Computed values

Compound & Space group & Functional & Permittivity at 633 nm (ε1) & Permittivity at 633 nm (ε2) \\
\hline
Zn$_3$Pd$_3$Si & R-3m & r2SCAN & -12 & 9.7 \\
Ga$_3$Au$_4$Y$_2$Ge & P-4m2 & r2SCAN & -7.5 & 16 \\